| Formula | Space group | System | Method | Remark | Result |
|---|---|---|---|---|---|
| AlIrSc | Pnma, orthorhombic | - | r²SCAN | - | size of the Al NMR quadrupolar coupling CQ 5.30 MHz; highest zero-field quadrupole resonance frequency of the Al nuclei 1.50 MHz |
| CaCo2F8Zn | Cmmm, orthorhombic | - | r2SCAN+U | - | C44 23.7 GPa; C55 40.0 GPa; C66 7.7 GPa |
| AlCu4Sc | F-43m, cubic | - | r2SCAN+rVV10 | - | V/N 13.5 Å³ per atom |
| LuMnNO | P4/mmm, tetragonal | - | r²SCAN | not the ground state | D(E) averaged from about 0.2 eV below to about 0.2 eV above EF 0.106 states/eV per atom; spin polarization near the Fermi level 30.80 %; largest local magnetic moment (spin contribution) 4.309 μB |
| Mn5Ir | Cmmm | - | r²SCAN | - | orbital-resolved DOS at EF for Mn 3d (eV⁻¹ per Mn atom) 0.35; orbital-resolved DOS at EF for Ir 5d (eV⁻¹ per Ir atom) 0.18 |
| AlGaMnSe4 | I-4, tetragonal | at 600 K | r2SCAN+rVV10 | - | κL ∥ a (within one 100 nm grain) 1.7 W/m-K; κL along b in a single 100 nm grain 1.7 W/m-K; κL along c in a single 100 nm grain 2.4 W/m-K |
| Sn2Te5 | C2/m | - | rev-vdW-DF2 | - | mass per unit volume 6.00 g/cm3; energy relative to competing phases 84 meV atom⁻¹; DOS at EF 0.03 per eV per atom |
| NO2SrTa | Cc, monoclinic | - | r²SCAN | - | C11 235 GPa; C12 114 GPa; C13 72.3 GPa; C22 311 GPa; C23 114 GPa; C33 351 GPa |
| Cd2HgO3 | Imm2, orthorhombic | - | r2SCAN + SOC | The undoped crystal's own electrons and holes change the coefficient by 10 μV/K or more up to 10²⁰ per cm³ at 300 K, up to 10²⁰ at 600 K and up to 10²¹ at 900 K, and the second set's often at heavier doping and lower temperature too. Those values, of which some even have their sign reversed, hang on the gap, and on giving electrons and holes the same relaxation time. r2SCAN usually makes a gap too narrow. HSE06 gives these bands a gap of 0.29 eV | intrinsic carrier concentration at room temperature 9.7e+18 per cm³; intrinsic carrier concentration at 600 K 3.8e+19 per cm³; intrinsic carrier concentration at 900 K 7.8e+19 per cm³ |
| Li3Cu(C6H4O3N)4·4H2O | P1, triclinic | - | r2SCAN+D4 | - | mass per unit volume 1.74 g/cm3; energy relative to competing phases 273 meV atom⁻¹ |
| CaS4ScY2 | P2/m, monoclinic | - | r²SCAN | - | V/N 20.6 Å³ per atom |
| SSb2Sn2Te4 | P-3m1, trigonal | electrons in the conduction band | r2SCAN + SOC | The undoped crystal's own electrons and holes change the coefficient by 10 μV/K or more up to 10¹⁸ per cm³ at 300 K, up to 10¹⁹ at 600 K and up to 10²⁰ at 900 K, and the second set's often at heavier doping and lower temperature too. Those values, of which some even have their sign reversed, hang on the gap, and on giving electrons and holes the same relaxation time. r2SCAN usually makes a gap too narrow. HSE06 gives these bands a gap of 0.11 eV | Seebeck coefficient (1e+18 cm⁻³ doping, 600 K) 15 μV/K; Seebeck coefficient (1e+19 cm⁻³ doping, 600 K) -179 μV/K; Seebeck coefficient (1e+20 cm⁻³ doping, 600 K) -168 μV/K |
| orthorhombic BaTiO3(100) deposited on AgScO2(01-12) | - | - | r2SCAN+rVV10 with HSE06 band edges | - | VBO (BaTiO3 relative to AgScO2) -1.27 eV; CBO (BaTiO3 relative to AgScO2) -1.28 eV |
| CaO6Pd2Ra | P3m1, trigonal | - | HSE | - | frequency of the lowest Γ-point optical mode (negative values denote imaginary frequencies) -106.9 cm^-1 |
| BaBr2O6 | C2/c, monoclinic | - | r²SCAN | - | constant-volume specific heat (Cv, 298 K) 0.443 kJ/(kg K) |
| B2O5Sn2 | P1, triclinic | - | r²SCAN | - | piezoelectric stress coefficient e33 maximized over crystal orientation 0.35 C/m2; max. longitudinal piezo coefficient d 7.9 pC/N; highest shear-mode piezoelectric charge coefficient 18.6 pC/N; hydrostatic d coefficient magnitude 4.3 pC/N; piezoelectric voltage constant g33 maximized over crystal orientation 73.2 mV m/N; largest electromechanical coupling k_t² 0.9 % |